At the r2SCAN+rVV10 level, tetragonal Ba₂Rh₂GeSi in P4mm shows a lowest plasmon excitation energy of 10.55 eV, a LSPR quality factor −ε′/ε″ (λ = 633 nm) of 0.02, a solar absorptance at zero transmittance of 53 % and a daylight transmission at 10 nm thickness of 46 %.